Simulation summary

With r2SCAN with HSE06 band edges, we obtain for Biᵢ in rhombohedral Bi₆SeO₁₂ in R3̄, No. 148 (reservoirs: phases into which the host would decompose) (remark: further charges may be stable) an E_form (E_F at midgap) of 2.35 eV. With r2SCAN with HSE06 band edges, we obtain for Ce_Ca in monoclinic Ca₂LaNbO₆ in Pc, No. 7 (Wyckoff site 2a, (x, y, z) = (0.23, 0.25, 0.75), atomic chemical potentials minimizing the defect formation energy) (remark: further charges may be stable) an E_form (E_F at midgap) of -1.64 eV. With r2SCAN with HSE06 band edges, we obtain for V_O in trigonal ordered Ba₀.₅Sr₀.₅ZnOSe in P3m1, No. 156 (Wyckoff position 1c at (2/3, 1/3, 0.45), chemical potential limit giving the lowest defect formation energy) (remark: further charges may be stable) an E_form (E_F at midgap) of 1.28 eV. With r2SCAN with HSE06 band edges, we obtain for V_Be in tetragonal LiBeP in P4/nmm, No. 129 (growth conditions giving the lowest defect formation energy) an E_form (E_F at midgap) of 0.62 eV. With r2SCAN with HSE06 band edges, we obtain for Zr_Y in fergusonite YNbO₄ in C2/c, No. 15 (growth conditions giving the lowest defect formation energy) (remark: further charges may be stable) an E_form (E_F at midgap) of -1.06 eV. Calculations on Nd vacancy in NdMoO4Br in P-1 (site 2i at 0.14 0.13 0.73, in the growth that favours it most) with r2SCAN with HSE06 band edges yield an E_form (E_F at midgap) of 4.59 eV. With r2SCAN with HSE06 band edges, we obtain for substitutional vanadium on the Sc site in orthorhombic Sc(TeO₃)F in Pnna, No. 52 (Wyckoff 4d, x = 0.07, y = 0.25, z = 0.25, most favourable chemical potentials for this defect) an E_form (E_F at midgap) of 0.94 eV. Calculations on V_S in orthorhombic Cd₃TeS₂ in Fdd2, No. 43 (Wyckoff site 8a, (x, y, z) = (0, 0, 0.14), atomic chemical potentials minimizing the defect formation energy) with r2SCAN+rVV10 with HSE06 band edges (remark: further charges may be stable) yield an E_form (E_F at midgap) of 1.32 eV.